At the DFT-PBEsol level, Nb₃Cu (No. 221) shows a cell volume V of 64.32 Å³ and a number of atoms in the cell of 4.